First-principles data

Within HSE, CsRbSn2F6 (space group Pm) (same cell size and shape as CsRbGe2F6) is found to have a calculated direct band gap of 3.333 eV.